Simulation summary

r²SCAN+rVV10 run on Si0.54Na0.3B0.16O1.47 glass (remark: a learned potential made the glass) finished: density = 2.264 g/cm3, elastic modulus = 44.6 GPa, average number of nearest neighbors per cation = 4.13, average distance between bonded atoms = 1.879 angstrom, ΔE_form = -2.74 eV atom⁻¹
r²SCAN+U run on CuBa2O3 (Immm) finished: density = 6.27 g/cm3, decomposition energy ΔE_d (compound minus competing phases) = -24 meV atom⁻¹